crystal, space group, case, method, result
La₃ThSi₈, P6/mmm, -, r2SCAN meta-GGA, resistivity at 300 K 33.9 μΩ cm
BiSnSbO₆, P-31c, "O-site N (N_O), growth conditions giving the lowest defect formation energy", r2SCAN with HSE06 band edges, formation energy with Fermi level at valence band top (charge +3) 3.08 eV; formation energy with Fermi level at valence band top (charge +2) 3.51 eV; formation energy with Fermi level at valence band top (charge 0) 3.32 eV; formation energy with Fermi level at valence band top (charge -1) 4.52 eV